First-principles data

According to DFT-r2SCAN, Ag3 Au1 La2 Sn4 in #115 has a plasma frequency ωp of 3.79 eV, an rms electron group velocity at EF of 5.52 ×10⁵ m/s, a product of electrical resistivity ρ and carrier mean free path λ of 20.3 ×10⁻¹⁶ Ω m², a lowest Drude plasma frequency of 3.21 eV, a maximum plasma energy ħω_p of 4.05 eV and an electrical resistivity times electron mean free path (ρ·λ) for transport along the best axis of 18.0 ×10⁻¹⁶ Ω m².
According to DFT-r2SCAN, Co1 Nb2 S4 in #58 has a plasma frequency ωp of 0.84 eV, an rms electron group velocity at EF of 1.55 ×10⁵ m/s, a product of electrical resistivity ρ and carrier mean free path λ of 123 ×10⁻¹⁶ Ω m², a lowest Drude plasma frequency of 0.72 eV, a maximum plasma energy ħω_p of 1.02 eV and an electrical resistivity times electron mean free path (ρ·λ) for transport along the best axis of 85.4 ×10⁻¹⁶ Ω m².
At the DFT-r2SCAN level, hexagonal Nb₅Ge₃ shows a plasma frequency ωp of 2.16 eV, an rms electron group velocity at EF of 2.46 ×10⁵ m/s, a product of electrical resistivity ρ and carrier mean free path λ of 28.4 ×10⁻¹⁶ Ω m², a lowest Drude plasma frequency of 1.89 eV, a maximum plasma energy ħω_p of 2.61 eV and an electrical resistivity times electron mean free path (ρ·λ) for transport along the best axis of 21.3 ×10⁻¹⁶ Ω m².
According to r2SCAN+rVV10, Bi1 Cd1 Sb1 in #5 has a plasma frequency ωp of 1.70 eV, an rms electron group velocity at EF of 5.86 ×10⁵ m/s, a product of electrical resistivity ρ and carrier mean free path λ of 115 ×10⁻¹⁶ Ω m², a lowest Drude plasma frequency of 0.76 eV, a maximum plasma energy ħω_p of 2.73 eV and an electrical resistivity times electron mean free path (ρ·λ) for transport along the best axis of 50.0 ×10⁻¹⁶ Ω m².